Compound; Space group; Functional; Calculated band gap [eV]
monoclinic MgMn₂O₄ (magnesium manganite); Cm, #8; HSE06; 2.04